Computed values

Task: estimate the PBE result for tetragonal BaNi2As2.
Answer: density 6.60 g cm⁻³, ΔE vs. competing phases -14 meV per atom, cohesive energy (E_coh) 4.14 eV per atom and density of states at the Fermi energy 0.76 per eV per atom